According to PET-MAD-S 1.6 (machine-learned potential), AlGaS2Te (space group #9) has a unit cell volume of 516.6 Å³ and a number of formula units Z of 4.